We ran DFT (r2SCAN) on HfN$_3$NbTi (I4mm) (at 3 gigapascals) and found that its lowest ω$_{opt}$(Γ) (< 0 if imaginary) is 129.9 1/cm.
We ran r²SCAN+D3(BJ) on SiSSe (C2/m) (-4.5% biaxial strain in the (001) plane, other dimensions held) and found that its lowest ω$_{opt}$(Γ) (< 0 if imaginary) is 69.74 1/cm.
When CHf$_3$N$_3$Ru (Pm$\bar{3}$m) is calculated with SG4, the lowest ω$_{opt}$(Γ) (< 0 if imaginary) is -120.7 1/cm.
We ran r²SCAN+D3(BJ) on CuC$_4$N$_2$H$_4$Cl$_2$ (C2/m) (at 6 gigapascals) (remark: doubtful) and found that its lowest ω$_{opt}$(Γ) (< 0 if imaginary) is 119.2 1/cm.
When S$_5$SnTeZr$_2$ (P1) is calculated with r²SCAN+D3(BJ), the lowest ω$_{opt}$(Γ) (< 0 if imaginary) is 55.19 1/cm.
When VNi2Si2 (I4/mmm) is calculated with PET-OMat-S (machine-learned potential), the lowest ω$_{opt}$(Γ) (< 0 if imaginary) is 160.1 1/cm.
We ran PET-MAD-S 1.6 (machine-learned potential) on GeIn$_2$Ni$_3$ (P6/mmm) ((11$\bar{2}$0) plane strained biaxially by -2.4%, remaining dimensions unchanged) and found that its lowest ω$_{opt}$(Γ) (< 0 if imaginary) is 70.83 1/cm.
When Al$_4$LaNb$_2$ (I4/mmm) is calculated with DFT (r2SCAN), the lowest ω$_{opt}$(Γ) (< 0 if imaginary) is 118.8 1/cm.